First-principles data

r2SCAN+rVV10 predicts that Tl5BiSe4 in #12 has an electron density-of-states effective mass of 0.65 m0, a Nc at 300 K of 1.3e+19 per cm³, an energy difference between the first and second conduction bands of 0.97 eV, a valence-band hole effective mass of 0.42 m0, a density of states effective mass of holes of 0.99 m0 and a valence-band effective DOS at 300 K of 2.5e+19 per cm³. r²SCAN gives Rb3KSb2O5 in #8 an electron density-of-states effective mass of 2.4 m0, a Nc at 300 K of 9.6e+19 per cm³, an energy difference between the first and second conduction bands of 0.17 eV, a valence-band hole effective mass of 6.6 m0, a density of states effective mass of holes of 6.3 m0 and a valence-band effective DOS at 300 K of 4e+20 per cm³.